DFT results

| Compound | Space group | Theory | Vibrational Helmholtz free energy at 50 K [meV atom⁻¹] | Vibrational Helmholtz free energy at 100 K [meV atom⁻¹] | Vibrational Helmholtz free energy at 200 K [meV atom⁻¹] | Vibrational Helmholtz free energy at 298 K [meV atom⁻¹] | Vibrational Helmholtz free energy at 600 K [meV atom⁻¹] | Vibrational Helmholtz free energy at 1000 K [meV atom⁻¹] |
|---|---|---|---|---|---|---|---|---|
| FeTaTe3 | P21/m | r2SCAN+rVV10 | 24 | 18 | -6 | -42 | -196 | -459 |